{"compound": "MgSc5Se8", "space_group": "F-43m, cubic", "method": "r2SCAN+rVV10", "partial DOS of Sc 3d states at E_F per eV and Sc atom": 1.00, "partial DOS of Se 4p states at E_F per eV and Se atom": 0.035}
{"compound": "niobium phosphide", "space_group": "I4_1md, tetragonal", "method": "r2SCAN", "mean linear thermal expansivity at 1000 K [ppm/K]": 6.5, "mean linear thermal expansivity at 1300 K [ppm/K]": 6.6}
{"compound": "ZnPbP2", "space_group": "I-42d", "system": "on the lattice of ZnSnP2", "method": "PBEsol0", "calculated E_gap [eV]": 1.3}
{"compound": "Rb4Pu3HfS8", "space_group": "R-3m", "method": "r2SCAN+rVV10", "cell volume per atom [A^3/atom]": 27}
{"compound": "Ga3In2As4Sb", "space_group": "Imm2", "method": "LDA", "remark": "doubtful: it includes the strain energy of another functional's geometry", "enthalpy of formation [eV per atom]": -0.2}
{"compound": "Ca2Ni4AlSi3", "space_group": "P-4m2, tetragonal", "system": "neutral H interstitial defect (H_{i}), simulation box of 30 atoms", "method": "r2SCAN", "max. displacement of host atoms [Å]": 0.165}
{"compound": "CeNiC2", "space_group": "Amm2, orthorhombic", "method": "vdW-DF-cx, Reuss's bound, as under hydrostatic pressure", "bulk modulus B_0 [GPa]": 160}
{"compound": "c-silicon", "system": "Sb-Si pair (Sb_{Si}–Si_{i})", "method": "r2SCAN", "remark": "Sb_Si–Si_i(+1) is lower with its parts further apart", "binding energy of the complex ((Sb_{Si}-Si_{i})• from Sb_{Si}• + Si_{i}×, positive = bound) [eV]": -0.09}
{"compound": "Im-3m Mo(110) on P-4m2 Si3Ge(112) [diamond structure (110)]", "method": "r2SCAN+rVV10", "remark": "this method failed a lab check: work of separation", "work of interfacial separation [J m⁻²]": 3.86}
{"compound": "HfTiSi2Te2", "space_group": "P4mm, tetragonal", "method": "r2SCAN+D4", "calculated E_gap [eV]": 0.0}
{"compound": "Mg12ZnIn3", "space_group": "P4/mmm, tetragonal", "method": "r2SCAN", "average volume of magnesium atoms by Bader partitioning [Å³]": 11.6, "average volume of zinc atoms by Bader partitioning [Å³]": 41.3, "average volume of indium atoms by Bader partitioning [Å³]": 55.1}
{"compound": "Sc2PdGa", "space_group": "P4/mmm, tetragonal", "method": "r2SCAN", "average volume of scandium atoms by Bader partitioning [Å³]": 11.4, "average volume of palladium atoms by Bader partitioning [Å³]": 26.1, "average volume of gallium atoms by Bader partitioning [Å³]": 24.3}
{"compound": "TiRhCuGa", "space_group": "F-43m, cubic", "method": "r2SCAN", "average volume of titanium atoms by Bader partitioning [Å³]": 9.6, "average volume of rhodium atoms by Bader partitioning [Å³]": 19.1, "average volume of copper atoms by Bader partitioning [Å³]": 13.2, "average volume of gallium atoms by Bader partitioning [Å³]": 13.3}
{"compound": "MoPd3", "space_group": "I4/mmm, tetragonal", "method": "MACE-MPA-0 (machine-learned potential)", "remark": "without LO-TO splitting", "highest-frequency Γ mode without LO–TO splitting [1/cm]": 172}
{"compound": "C6H10EuN3O11P2", "space_group": "C2/c, monoclinic", "method": "HSE06", "calculated E_gap [eV]": 3.0}
{"compound": "Ti2Rh5Ga", "space_group": "Pbam, orthorhombic", "method": "r2SCAN", "average interband dielectric loss factor ε″ over the 800–2500 nm band": 36}
{"compound": "CaLa2RuO6", "space_group": "P2_1/c, monoclinic", "method": "r2SCAN", "electron occupation of the 2p subshell per oxygen atom": 4.9, "occupied O 2p band center relative to the valence band maximum [eV]": -3.83}
{"compound": "Ca3SO6", "space_group": "R-3", "system": "on the lattice of Ca3SeO6", "method": "HSE06", "average electron effective mass [m_e]": 0.46}
{"compound": "YInGaSn", "space_group": "Pmmm", "method": "r2SCAN", "DOS at the Fermi level [per eV per atom]": 0.38}
{"compound": "Hf2CuN", "space_group": "Cmcm, orthorhombic", "method": "r2SCAN", "N quadrupolar coupling magnitude [MHz]": 0.487, "highest ν_NQR(N) [MHz]": 0.440}
{"compound": "Ba2SrAlO", "space_group": "P4/mmm, tetragonal", "method": "SevenNet-l3i5 (machine-learned potential)", "cell volume per atom [A^3/atom]": 32}
{"compound": "Ra2VSi2O8", "space_group": "P4bm, tetragonal", "method": "r2SCAN+U", "V spin moment magnitude (with SOC) [μB]": 0.72}
{"compound": "Zr6Ti4CuAg", "space_group": "I4/mmm, tetragonal", "method": "r2SCAN", "ρ_calc [g/cm³]": 6.363, "avg. NN distance r_NN [Å]": 2.986, "unit cell dimension a [Å]": 4.393, "lattice parameter c [Å]": 24.62, "Ag–neighbour distance averaged over the 12 closest atoms [Å]": 3.005, "Cu–neighbour distance averaged over the 12 closest atoms [Å]": 3.005}
{"compound": "CsRb2Ag3As2", "space_group": "R-3m", "method": "vdW-DF-cx", "remark": "doubtful: it includes the strain energy of another functional's geometry", "enthalpy of formation [eV per atom]": -0.4}